PET-OMat-S (machine-learned potential) gives Al5AgSeS7 [R3m, no. 160] a lowest optical-branch frequency at the BZ center (negative for an imaginary mode) of 81.09 1/cm.
DFT-r2SCAN gives LaAuSO2 [P2_1, no. 4] a lowest optical-branch frequency at the BZ center (negative for an imaginary mode) of 46.00 1/cm.
DFT-r2SCAN gives NiFe5 [P2/m, no. 10] a lowest optical-branch frequency at the BZ center (negative for an imaginary mode) of 63.59 1/cm.
optB88-vdW gives LiCuAl2S4 [I-4, no. 82] a lowest optical-branch frequency at the BZ center (negative for an imaginary mode) of 79.75 1/cm.
DFT-HSE06 gives WIrTiAl [F-43m, no. 216] (keeping the NbIrTiAl lattice) a lowest optical-branch frequency at the BZ center (negative for an imaginary mode) of 89.10 1/cm.
DFT-PBEsol gives Sc2PbTiO6 [R3, no. 146] a lowest optical-branch frequency at the BZ center (negative for an imaginary mode) of 78.39 1/cm, a mean high-frequency relative permittivity of 6.198, a long-wavelength index of refraction (isotropic average) of 2.490 and a linear birefringence (e-ray index minus o-ray index) of -0.084.
DFT-PBEsol predicts that Mo2IrNiCu2Al2 [P-4m2, no. 115] has a lowest optical-branch frequency at the BZ center (negative for an imaginary mode) of 66.22 1/cm.
DFT-r2SCAN gives SnSi9 [R3m] a lowest optical-branch frequency at the BZ center (negative for an imaginary mode) of 59.57 1/cm, a direction-averaged lattice contribution to the thermal conductivity at 300 K of 51.74 W/(m K), a lattice thermal conductivity perpendicular to the c axis at 300 K of 67.62 W/(m K) and a Tr(κL)/3 at 300 K with zero isotopic mass variance of 56.65 W/(m K).
HISS predicts that BaMgAg2In [I-4m2, no. 119] has a lowest optical-branch frequency at the BZ center (negative for an imaginary mode) of 70.99 1/cm.
SevenNet-l3i5 (machine-learned potential) gives VFe4AlSi2 [R-3m, no. 166] (-0.75% isotropic strain within the (10-10) plane) a lowest optical-branch frequency at the BZ center (negative for an imaginary mode) of 136.2 1/cm.
DFT (LDA) predicts that elemental chlorine [P2_1/c, no. 14] has a lowest optical-branch frequency at the BZ center (negative for an imaginary mode) of 50.49 1/cm.
Hartree-Fock gives TlHF2 [P6_3/mmc, no. 194] a lowest optical-branch frequency at the BZ center (negative for an imaginary mode) of -303.8 1/cm.
DFT-PBEsol gives orthorhombic perovskite potassium niobium oxide a lowest optical-branch frequency at the BZ center (negative for an imaginary mode) of -47.18 1/cm, a mean high-frequency relative permittivity of 5.550 and a long-wavelength index of refraction (isotropic average) of 2.356. As measured, KNbO3 (Amm2) has an electronic permittivity of 4.5 (single crystal, at 1060 nm, square of refractive index at 1.06 um) and a refractive index of 2.33 (at 633 nm).
optB88-vdW gives IrPt2Zn [P4/mmm, no. 123] a lowest optical-branch frequency at the BZ center (negative for an imaginary mode) of 96.91 1/cm.
PET-OMat-S (machine-learned potential) gives ZrTaW2Ge2 [P4mm] (on the lattice of ZrTaV2Ge2) a lowest optical-branch frequency at the BZ center (negative for an imaginary mode) of 91.43 1/cm.
PET-MAD-S 1.6+D3(BJ) (machine-learned potential) predicts that KGaSn [P63/mmc] has a lowest optical-branch frequency at the BZ center (negative for an imaginary mode) of 36.92 1/cm.